Calculated properties

According to r2SCAN with HSE06 band edges, Caᵢ in CaS₂C₂N₂ (C2/c) (in equilibrium with the phases into which the crystal would decompose) (remark: further charges may be stable) has a formation energy with Fermi level at valence band top (charge +2) of -0.68 eV, a formation energy with Fermi level at valence band top (charge +1) of 2.17 eV and a formation energy with Fermi level at valence band top (charge 0) of 4.24 eV.